Computed values

LaIrF₆ [Fm3̄m] by r2SCAN meta-GGA => energy above hull 105 meV/atom, cohesive energy 4.96 eV/atom, density 4.57 g/cm³, formation energy with spin-orbit coupling -2.934 eV/atom
BaLaS₂F [P4/nmm] by r²SCAN+rVV10 => energy above hull 115 meV/atom, cohesive energy 5.66 eV/atom, density 4.64 g/cm³
ZrTeSe4 [P2/m] by r²SCAN+rVV10 => energy above hull 65 meV/atom, cohesive energy 3.98 eV/atom, density 5.49 g/cm³, formation energy with spin-orbit coupling -0.763 eV/atom
C₈H₁₈BrLiN₂O₄ [Fdd2] by r²SCAN+rVV10 => energy above hull 120 meV/atom, cohesive energy 4.26 eV/atom, density 1.52 g/cm³
RaYbCuS₃ [Cmcm] by r2SCAN meta-GGA => energy above hull 0.0 meV/atom, cohesive energy 4.52 eV/atom, density 6.53 g/cm³, formation energy with spin-orbit coupling -1.822 eV/atom
Rb3Br2Cl [P-3m1] by r²SCAN+rVV10 => energy above hull 6 meV/atom, cohesive energy 3.21 eV/atom, density 3.26 g/cm³
BaAg2RuCl8 [P-1] by r²SCAN+rVV10 => energy above hull 47 meV/atom, cohesive energy 3.42 eV/atom, density 4.26 g/cm³
Ca₃Cu₂O₅ [Immm] by r2SCAN meta-GGA => energy above hull 4 meV/atom, cohesive energy 5.08 eV/atom, density 4.49 g/cm³
inverse perovskite LiSrH3 [Pm-3m] by r2SCAN meta-GGA => energy above hull 0.0 meV/atom, cohesive energy 2.68 eV/atom, density 2.96 g/cm³ [measured: density = 2.877 g/cm³ (perovskite, X-ray powder diffraction)]
La₂MnVO₆ [P2₁/c] by r²SCAN+U => energy above hull 0.0 meV/atom, density 6.38 g/cm³
Y₄Ga₂O₉ [P2₁/c] by r2SCAN meta-GGA => energy above hull 29 meV/atom, cohesive energy 6.46 eV/atom, density 5.09 g/cm³
Cs2HgF4 [I4/mmm] by r2SCAN meta-GGA => energy above hull 0.0 meV/atom, cohesive energy 3.17 eV/atom, density 5.75 g/cm³, formation energy with spin-orbit coupling -2.402 eV/atom
CsGaSb2 [C2/c] by r²SCAN+rVV10 => energy above hull 26 meV/atom, cohesive energy 2.76 eV/atom, density 5.29 g/cm³, formation energy with spin-orbit coupling -0.410 eV/atom
rankinite (tricalcium disilicate) by r2SCAN meta-GGA => energy above hull 5 meV/atom, cohesive energy 6.26 eV/atom, density 2.98 g/cm³ [measured: density = 2.96 g/cm³ (rankinite)]
AuSe6Cl2 [P-1] by r²SCAN+rVV10 => energy above hull 46 meV/atom, cohesive energy 2.66 eV/atom, density 5.20 g/cm³, formation energy with spin-orbit coupling -0.142 eV/atom
Rb₃Na₂LiI₆ [C2/m] by r²SCAN+rVV10 => energy above hull 37 meV/atom, cohesive energy 2.80 eV/atom, density 3.81 g/cm³, formation energy with spin-orbit coupling -1.529 eV/atom
IBr₂ [P1̄] by r²SCAN+rVV10 => energy above hull 5 meV/atom, cohesive energy 1.52 eV/atom, density 4.35 g/cm³, formation energy with spin-orbit coupling -0.049 eV/atom
yttrium oxyorthogermanate [P2₁/c] by r2SCAN meta-GGA => energy above hull 0.0 meV/atom, cohesive energy 6.47 eV/atom, density 5.10 g/cm³ [measured: Y2GeO5 (phase not stated): density = 4.83 g/cm³]
Ca₂MgSn₃Te₆ [C2/m] by r²SCAN+rVV10 => energy above hull 62 meV/atom, cohesive energy 3.53 eV/atom, density 5.41 g/cm³, formation energy with spin-orbit coupling -0.881 eV/atom
CsCaHgCl5 [C2/c] by r²SCAN+rVV10 => energy above hull 60 meV/atom, cohesive energy 3.23 eV/atom, density 3.57 g/cm³, formation energy with spin-orbit coupling -1.939 eV/atom
MgMo₂O₂(PO₄)₂ [P1] by r²SCAN+U => energy above hull 106 meV/atom, density 3.94 g/cm³
C24H40N2O4 [P-1] by r²SCAN+rVV10 => energy above hull 83 meV/atom, cohesive energy 4.54 eV/atom, density 1.27 g/cm³
KUO₂(CO₃) [P6₃/mmc] by r²SCAN+U => energy above hull 7 meV/atom, density 5.30 g/cm³
tetragonal AgI [P4/nmm] by r²SCAN+rVV10 => energy above hull 0.0 meV/atom, cohesive energy 2.58 eV/atom, density 6.27 g/cm³, formation energy with spin-orbit coupling -0.255 eV/atom [measured: AgI (phase not stated): cohesive energy = 108.3 kcal/mol, density = 5.69 g/cm³ (298 K), formation enthalpy = -0.3205 eV/atom (298 K)]
ScMgRhSn [F4̄3m] by r2SCAN meta-GGA => energy above hull 91 meV/atom, cohesive energy 4.23 eV/atom, density 6.81 g/cm³, formation energy with spin-orbit coupling -0.617 eV/atom
Tl₂LaPmS₄ [P2/m] by r²SCAN+rVV10 (remark: 4f levels left out) => energy above hull 7 meV/atom, density 6.08 g/cm³, formation energy with spin-orbit coupling -1.680 eV/atom
BiCd₂FeO₆ [P2₁/c] by r²SCAN+U => energy above hull 15 meV/atom, density 8.02 g/cm³, formation energy with spin-orbit coupling -1.280 eV/atom
Ac₂SeSF₂ [P3̄m1] by r2SCAN meta-GGA => energy above hull 7 meV/atom, cohesive energy 5.84 eV/atom, density 7.45 g/cm³, formation energy with spin-orbit coupling -3.455 eV/atom
Rb₂KPuO₅ [Immm] by r2SCAN meta-GGA => energy above hull 0.0 meV/atom, cohesive energy 4.44 eV/atom, density 5.14 g/cm³, formation energy with spin-orbit coupling -2.309 eV/atom
C₂₄H₂₄FeN₆O₂S₂ [P1̄] by r²SCAN+rVV10 => energy above hull 222 meV/atom, cohesive energy 4.94 eV/atom, density 1.59 g/cm³
SnVF4 [Cmmm] by r²SCAN+U => energy above hull 158 meV/atom, density 4.36 g/cm³, formation energy with spin-orbit coupling -2.569 eV/atom
Rb₂K₃InI₆ [C2/m] by r²SCAN+rVV10 => energy above hull 16 meV/atom, cohesive energy 2.80 eV/atom, density 3.61 g/cm³, formation energy with spin-orbit coupling -1.472 eV/atom